Computed values

Crystal & Symmetry & Case & Functional & Result \\
\hline
cubic CoSi$_{2}$ (110) covered by cubic ScS (100) & - & - & r2SCAN+rVV10 & work of separation 1.92 J/m²; shortest distance across 2.55 Å; contact potential -2.21 eV \\
GaAl$_{2}$As$_{2}$Sb & #44 & +1.2% equibiaxial strain in (010) & PET-OMAD-S (machine-learned potential) & mean lattice thermal conductivity at 300 K 25.34 W/(m K); mean lattice thermal conductivity at 300 K with a single isotope of each element 25.66 W/(m K) \\
TiTaAl4 & Cmcm & Ag substituting for Ti, 1 in 6 & PET-MAD-S 1.6 (machine-learned potential) & substitution energy 1.92 eV \\
CaFeIrC$_{2}$ & #8 & - & DFT-r2SCAN & field gradient Vzz (Ca) -3.02 ×10²¹ V/m²; field gradient's asymmetry (Ca) 0.16; quadrupole coupling size (Ca) 2.98 MHz; highest NQR line (Ca) 0.637 MHz; field gradient Vzz (Fe) -3.73 ×10²¹ V/m² \\